According to MACE-MPA-0 (machine-learned potential), ZrVC2 in R3m has a unit cell volume (hexagonal axes, 12 atoms) of 166.2 Å³.

At the r²SCAN+rVV10 level, C11H10O4 in P-1 shows a unit cell volume of 454.5 Å³ and a number of atoms in the cell of 50.

At the SevenNet-0 (machine-learned potential) level, La3InS6 in R3 shows a unit cell volume (hexagonal axes) of 834.1 Å³, a number of formula units Z of 3 and a volume per atom of 27.80 Å³.

At the MACE-MPA-0 (machine-learned potential) level, TaNbC2 in P-6m2 shows a unit cell volume (4 atoms) of 46.88 Å³ and a volume per atom of 11.72 Å³.

At the SCAN level, ScHfW4 in F-43m shows a unit cell volume of 428.5 Å³ and a number of formula units Z of 4.

According to DFT-PBEsol, Cd2HgTe3 in I-4m2 has a unit cell volume of 412.2 Å³ and a number of formula units Z of 2.

According to WC, bcc niobium has a unit cell volume (2 atoms) of 35.18 Å³.

According to DFT (r2SCAN), LaMnNi4H7 in F-43m has a unit cell volume of 440.4 Å³ and a number of atoms in the cell of 52.

According to r²SCAN+rVV10, C5H7Cl3O in P21/c has a unit cell volume (64 atoms) of 757.1 Å³ and a volume per atom of 11.83 Å³.

At the MACE-MPA-0 (machine-learned potential) level, ordered Si0.5Sn0.5 in P63mc shows a unit cell volume (8 atoms) of 218.7 Å³ and a volume per atom of 27.34 Å³.

According to DFT (r2SCAN), TiMo in Imma has a unit cell volume of 127.8 Å³, a number of atoms in the cell of 8 and a volume per atom of 15.97 Å³.

At the DFT (r2SCAN) level, RaSi in Cmcm shows a unit cell volume of 272.0 Å³, a number of formula units Z of 4 and a volume per atom of 34.00 Å³.